DFT results

- cubic Sc2O3 (space group Ia-3), N on O's site next to Zr on Sc's site: r2SCAN (remark: N_O–Zr_Sc(+5) has rearranged away from the named sites; N_O–Zr_Sc(+5) may not be converged) Eb (N_O[4+] + Zr_Sc[+] ⇌ (N_O-Zr_Sc)[5+], positive means attraction) -1.17 eV
- hexagonal germanium oxide, (Al_Ge + Y_Ge) complex: PBE0 (remark: Al_Ge–Y_Ge can rearrange into a lower defect; Y_Ge can rearrange into a lower defect) Eb (Al_Ge[0] + Y_Ge[0] ⇌ (Al_Ge-Y_Ge)[0], positive means attraction) 1.81 eV, Eb (Al_Ge[-] + Y_Ge[0] ⇌ (Al_Ge-Y_Ge)[-], positive means attraction) 0.45 eV, Eb (Al_Ge[-] + Y_Ge[-] ⇌ (Al_Ge-Y_Ge)[2-], positive means attraction) -0.84 eV
- polar orthorhombic hafnium dioxide (space group Pca2_1, No. 29), (La_Hf + Zr_Hf) complex: r2SCAN (remark: the host may rearrange around La_Hf–Zr_Hf(+1); the host may rearrange around La_Hf(+1)) Eb (La_Hf[+] + Zr_Hf[0] ⇌ (La_Hf-Zr_Hf)[+], positive means attraction) -0.02 eV
- 4H-carborundum, (C_Si + Mg_Si) complex: HSE06 Eb (C_Si[0] + Mg_Si[+] ⇌ (C_Si-Mg_Si)[+], positive means attraction) 0.46 eV, Eb (C_Si[0] + Mg_Si[0] ⇌ (C_Si-Mg_Si)[0], positive means attraction) 0.46 eV, Eb (C_Si[0] + Mg_Si[-] ⇌ (C_Si-Mg_Si)[-], positive means attraction) 0.45 eV, Eb (C_Si[0] + Mg_Si[2-] ⇌ (C_Si-Mg_Si)[2-], positive means attraction) 0.07 eV
- CuAu-I ordered InGaAs2 (space group P-4m2), Be on Ga's site next to Si on Ga's site, an ordered alloy: HSE06 (remark: Be_Ga–Si_Ga(0) can rearrange into a lower defect) Eb (p-type limit, EF = Ev, positive means attraction) 0.25 eV, Eb (EF = Ev + Eg/2, positive means attraction) 0.25 eV, Eb (n-type limit, EF = Ec, positive means attraction) 0.25 eV, Eb (neutral defects, positive means attraction) 0.88 eV
- wurtzite AlN (space group P63mc), Ga on Al's site next to Li on Al's site: HSE06 Eb (p-type limit, EF = Ev, positive means attraction) 0.00 eV, Eb (EF = Ev + Eg/2, positive means attraction) -0.01 eV, Eb (n-type limit, EF = Ec, positive means attraction) -0.01 eV, Eb (neutral defects, positive means attraction) 0.02 eV
- β-gallia, (Cl_O + Sn_Ga) complex: HSE06 Eb (Cl_O[+] + Sn_Ga[+] ⇌ (Cl_O-Sn_Ga)[2+], positive means attraction) -0.87 eV
- HfZrO4 (space group Pc), Ga on Hf's site next to Sr on Hf's site, an ordered alloy: HSE06 (remark: the host may rearrange around Ga_Hf–Sr_Hf(0); the host may rearrange around Ga_Hf(+1); the host may rearrange around Sr_Hf(+2)) Eb (Fermi level at the host's own trapped hole's level, positive means attraction) 0.38 eV
- theta-aluminium oxide, (Hf_Al + H_i) complex: r2SCAN Eb (Hf_Al[+] + H_i[+] ⇌ (Hf_Al-H_i)[2+], positive means attraction) -0.56 eV, Eb (Hf_Al[+] + H_i[-] ⇌ (Hf_Al-H_i)[0], positive means attraction) 1.31 eV, Eb (Hf_Al[0] + H_i[-] ⇌ (Hf_Al-H_i)[-], positive means attraction) 0.79 eV, Eb (Hf_Al[-] + H_i[-] ⇌ (Hf_Al-H_i)[2-], positive means attraction) 0.08 eV
- rhombohedral LaAlO3 (space group R-3c), Sr on La's site next to Sr on La's site: HSE06 Eb (Sr_La[0] + Sr_La[0] ⇌ (Sr_La-Sr_La)[0], positive means attraction) 0.29 eV
- alpha-germanium, (C_Ge + Si_Ge) complex: HSE06 Eb (p-type limit, EF = Ev, positive means attraction) 0.11 eV, Eb (EF = Ev + Eg/2, positive means attraction) 0.11 eV, Eb (n-type limit, EF = Ec, positive means attraction) 0.11 eV, Eb (neutral defects, positive means attraction) 0.11 eV
- alpha-quartz SiO2 (space group P3221), As on Si's site next to C on O's site: HSE06 (remark: As_Si–C_O(-3) has rearranged away from the named sites; the host may rearrange around As_Si–C_O(-3); As_Si–C_O(-3) may not be converged; As_Si–C_O can rearrange into a lower defect) Eb (n-type limit, EF = Ec, positive means attraction) -0.70 eV
- InGaZnO4 (space group P2/m), Ga on Zn's site next to interstitial H, an ordered alloy: HSE06 Eb (p-type limit, EF = Ev, positive means attraction) -0.48 eV, Eb (EF = Ev + Eg/2, positive means attraction) -0.48 eV, Eb (n-type limit, EF = Ec, positive means attraction) -0.48 eV, Eb (neutral defects, positive means attraction) -0.48 eV
- hexagonal lanthanum(III) oxide (space group P-3m1, No. 164), (N_O + Sr_La) complex: r2SCAN Eb (N_O[0] + Sr_La[-] ⇌ (N_O-Sr_La)[-], positive means attraction) -0.01 eV, Eb (N_O[-] + Sr_La[-] ⇌ (N_O-Sr_La)[2-], positive means attraction) -0.24 eV
- elemental silicon-I, (N_Si + V_Si) complex: r2SCAN Eb (N_Si[+] + V_Si[0] ⇌ (N_Si-V_Si)[+], positive means attraction) 2.19 eV, Eb (N_Si[0] + V_Si[0] ⇌ (N_Si-V_Si)[0], positive means attraction) 2.30 eV, Eb (N_Si[0] + V_Si[-] ⇌ (N_Si-V_Si)[-], positive means attraction) 2.22 eV
- rutile SnO2 (space group P42/mnm), In on Sn's site next to Zn on Sn's site: HSE06 Eb (n-type limit, EF = Ec, positive means attraction) -0.75 eV